r2SCAN meta-GGA predicts that LiAgInF5 [C2/c] has a F 2p electron count per atom (filled states) of 5.6 and an occupied F 2p band center relative to the valence band maximum of -3.64 eV.
r²SCAN+U gives Ac2MnFeO6 [Cmmm] a Mn 3d electron count per atom (filled states) of 4.9, an occupied Mn 3d band center relative to the valence band maximum of -4.23 eV, a Fe 3d electron count per atom (filled states) of 5.6, an occupied Fe 3d band center relative to the valence band maximum of -6.60 eV, an Ac 6d electron count per atom (filled states) of 1.0 and an occupied Ac 6d band center relative to the valence band maximum of -4.25 eV.
r2SCAN meta-GGA gives Ca3Sn2S7 [Pbam] a Sn 5s electron count per atom (filled states) of 1.2, an occupied Sn 5s band center relative to the valence band maximum of -8.16 eV, a Sn 5p electron count per atom (filled states) of 2.0, a S 3p electron count per atom (filled states) of 4.9 and an occupied S 3p band center relative to the valence band maximum of -1.89 eV.
r2SCAN meta-GGA predicts that CaTi2Bi2O [P4/mmm] has a Ti 3d electron count per atom (filled states) of 2.7, an occupied Ti 3d band center relative to the Fermi level of -2.24 eV, a Bi 6s electron count per atom (filled states) of 1.8, an occupied Bi 6s band center relative to the Fermi level of -11.16 eV, a Bi 6p electron count per atom (filled states) of 4.1 and an occupied Bi 6p band center relative to the Fermi level of -2.65 eV.
r2SCAN meta-GGA gives Fe2Rh5ZnB2 [P4/mbm] a Fe 3d electron count per atom (filled states) of 6.4, an occupied Fe 3d band center relative to the Fermi level of -3.90 eV, a Rh 4d electron count per atom (filled states) of 8.4, an occupied Rh 4d band center relative to the Fermi level of -3.13 eV, a Zn 3d electron count per atom (filled states) of 9.9 and an occupied Zn 3d band center relative to the Fermi level of -7.23 eV.
r2SCAN meta-GGA gives Hf2TiNi3PdAs4 [Pm] a Hf 5d electron count per atom (filled states) of 3.2, an occupied Hf 5d band center relative to the Fermi level of -3.36 eV, a Ti 3d electron count per atom (filled states) of 2.9, an occupied Ti 3d band center relative to the Fermi level of -2.39 eV, a Ni 3d electron count per atom (filled states) of 8.9 and an occupied Ni 3d band center relative to the Fermi level of -2.35 eV.
r2SCAN meta-GGA gives Ti3Ir2CuGa2Al [Amm2] a Ti 3d electron count per atom (filled states) of 2.8, an occupied Ti 3d band center relative to the Fermi level of -2.40 eV, an Ir 5d electron count per atom (filled states) of 8.0, an occupied Ir 5d band center relative to the Fermi level of -3.56 eV, a Cu 3d electron count per atom (filled states) of 9.6 and an occupied Cu 3d band center relative to the Fermi level of -4.18 eV.
r2SCAN meta-GGA gives La2Ru2Sn [C2/c] a La 5d electron count per atom (filled states) of 2.1, an occupied La 5d band center relative to the Fermi level of -2.13 eV, a La 4f electron count per atom (filled states) of 0.2, an occupied La 4f band center relative to the Fermi level of -1.52 eV, a Ru 4d electron count per atom (filled states) of 7.4 and an occupied Ru 4d band center relative to the Fermi level of -1.99 eV.
r²SCAN+rVV10 predicts that Cs2MgS2 [Ibam] has a Cs 5p electron count per atom (filled states) of 6.0, an occupied Cs 5p band center relative to the valence band maximum of -8.10 eV, a S 3p electron count per atom (filled states) of 5.4 and an occupied S 3p band center relative to the valence band maximum of -1.03 eV.
r²SCAN+rVV10 gives Rb2KTlBr4 [P2/m] a Tl 6p electron count per atom (filled states) of 0.8, a Br 4p electron count per atom (filled states) of 5.7 and an occupied Br 4p band center relative to the valence band maximum of -1.21 eV.
r2SCAN meta-GGA gives Ag5GaSn [C2/c] an Ag 4d electron count per atom (filled states) of 9.8, an occupied Ag 4d band center relative to the Fermi level of -5.20 eV, a Ga 4s electron count per atom (filled states) of 1.5, an occupied Ga 4s band center relative to the Fermi level of -6.44 eV, a Ga 4p electron count per atom (filled states) of 2.5 and an occupied Ga 4p band center relative to the Fermi level of -3.39 eV.
r2SCAN meta-GGA gives Mn2RuRh9 [P4/mmm] a Mn 3d electron count per atom (filled states) of 5.5, an occupied Mn 3d band center relative to the Fermi level of -2.82 eV, a Ru 4d electron count per atom (filled states) of 7.1, an occupied Ru 4d band center relative to the Fermi level of -3.17 eV, a Rh 4d electron count per atom (filled states) of 8.2 and an occupied Rh 4d band center relative to the Fermi level of -2.97 eV.